| formula | symmetry | theory | remark | ΔH_mix from the Fm3̄m end members Ca and Li [meV/atom] |
|---|---|---|---|---|
| Ca1 Li3 | Pm3̄m | PBEsol | doubtful: the cell and its end members may not have kept one structure | 64.67 |